First-principles data

According to r2SCAN+rVV10, BaBi$_{2}$Mg$_{2}$ [I4/mmm, No. 139] has a unit-cell volume (Z = 2) of 320.5 Å³.